Mg₂CoV₂O₈ (Cmce) was studied in r2SCAN+U, quasi-harmonic to first order, at constant pressure, with the electrons' part, if any, where its heat capacity at constant pressure at 300 K (r2SCAN+U) equals 238 J/(mol K).

BaMn₂O₃ (Immm) was studied in r2SCAN+U, quasi-harmonic to first order, at constant pressure, with the electrons' part, if any, where its heat capacity at constant pressure at 300 K (r2SCAN+U) equals 132.6 J/(mol K).

CaMn2O3 (P-3m1) was studied in r2SCAN+U, quasi-harmonic to first order, at constant pressure, with the electrons' part, if any, where its heat capacity at constant pressure at 300 K (r2SCAN+U) equals 130.2 J/(mol K).

MgMnF₆ (R3̄) was studied in r2SCAN+U, quasi-harmonic to first order, at constant pressure, with the electrons' part, if any, where its heat capacity at constant pressure at 300 K (r2SCAN+U) equals 159.2 J/(mol K).